Calculated properties

Crystal; Symmetry; Theory; Magnetization M [μB/atom]
BaRu(BO3)2; R-3c; DFT (r2SCAN); 0.0
TiPtGa; P6₃/mmc; DFT (r2SCAN); 0.0